Calculated properties

Calculations on NiLaCa (Cmcm) with r2SCAN yield a bare intraband plasma frequency ħω_p of 3.35 eV, a smallest principal value of unscreened ħω_p of 2.70 eV, an energy of the lowest plasmon mode of 9.96 eV, a Q_LSP (−ε′/ε″) at 633 nm of 0.50, a solar absorptance at zero transmittance of 40 % and a daylight transmission at 10 nm thickness of 36 %.
Calculations on ReBa2H7 (Cm) (ε_biax = +1.6% in the (001) plane) with r2SCAN yield a lattice constant a of 8.226 Å, a length of lattice vector b of 8.836 Å, a c lattice constant of 5.771 Å, a calculated density of 5.276 g cm⁻³, a mean nearest-neighbor separation of 1.903 Å and a shortest Re–neighbor distance in the first coordination shell of 1.690 Å.
Calculations on SnSr2H8 (C2/m) with r2SCAN yield a heat of formation of -0.18 eV/atom.
With r2SCAN, we obtain for Al2Ge2O7 (C2/c) (temp. 300 K) a median phonon mean free path for heat conduction of 110 nm, a median vg (heat carriers) of 3.6 km s⁻¹ and a median relaxation time of heat-carrying phonons of 29 ps.
Calculations on HgAu2Rb8O (P-1) with r2SCAN yield a number of electrons outside the atoms per formula unit of 0.02.
Calculations on Fr2LiInSb2 (Ibam) with r²SCAN+rVV10 yield an electric field gradient Vzz at In of 2.08 ×10²¹ V/m², a quadrupole asymmetry parameter for indium of 0.41, an In quadrupolar coupling constant CQ (absolute value) of 38.8 MHz, a maximum indium nuclear quadrupole resonance (NQR) frequency of 6.37 MHz, an electric field gradient Vzz at Sb of -20.9 ×10²¹ V/m² and a quadrupole asymmetry parameter for antimony of 0.04.
With vdW-DF2, we obtain for ThNa2Cl6 (P-31m) a mh* (harmonic average over directions) of 1.611 m0, a Voigt–Reuss–Hill shear modulus of 6.78 GPa, a VRH Young's modulus of 17.52 GPa, an elastic constant C11 of 31.49 GPa, an elastic constant C12 of 10.97 GPa and an elastic constant C13 of 6.66 GPa.
With r2SCAN, we obtain for SnGaMg6 (P4/mmm) a Ga 4s partial density of states at the Fermi level per eV per Ga atom of 0.045, a Ga 4p partial density of states at the Fermi level per eV per Ga atom of 0.68, a Sn 5s partial density of states at the Fermi level per eV per Sn atom of 0.033 and a Sn 5p partial density of states at the Fermi level per eV per Sn atom of 0.45.
With r²SCAN+U, we obtain for the (100) Fe2MnCa3O8 surface (P21) (terminated by 2 O, with O beneath, from the bulk band edges) a surface EA of 4.25 eV.
With r2SCAN, we obtain for Zn3Rh2 (P4/m) a volume-normalised absorption cross-section of a small spherical particle in water over 400–700 nm of 19 μm²/μm³ and a volume-normalised absorption cross-section of a small spherical particle in water over 700–1350 nm of 5.4 μm²/μm³.
With PBEsol, we obtain for AuTiZr2 (P4/mmm) (ε_biax = +0.8% in the (100) plane) a lowest Γ-point phonon frequency excluding acoustic modes (imaginary reported as negative) of 89.17 1/cm.
With r2SCAN, we obtain for Au5Pd2Ca4 (P2/m) a Pd 4d orbital occupancy per atom of 9.6, an occupied Pd 4d band center relative to the Fermi level of -2.79 eV, an Au 5d orbital occupancy per atom of 9.8 and an occupied Au 5d band center relative to the Fermi level of -4.57 eV.